Simulation summary

- Sc4Bi2PSe (No. 10): r2SCAN second-order elastic constant C46 14.0 GPa
- filled skutterudite GdFe4P12: r2SCAN on-site magnetic moment m_Gd 7.01 Bohr magnetons, on-site magnetic moment m_Fe -0.17 Bohr magnetons